DFT results

We ran r2SCAN on ZrRuNiAl in F-43m, cubic and found that its cell volume V is 237.0 Å³ and its number of formula units Z is 4. We ran PBEsol on BaTiNiAs$_{2}$ in I-4m2, tetragonal and found that its cell volume V is 208.9 Å³ and its number of formula units Z is 2. When Y3Co2Ga in P4/mmm is calculated with HSE03, the volume of the conventional unit cell is 129.0 Å³ and the number of formula units Z is 1. We ran r2SCAN+rVV10 on GdAg$_{16}$In$_{15}$Se$_{16}$S$_{16}$ in P2, monoclinic and found that its unit cell volume (64 atoms) is 1659 Å³.